With r2SCAN-L, we obtain for ZrTiZnIn (P4mm, #99) a volume per atom of 18.7 A^3/atom.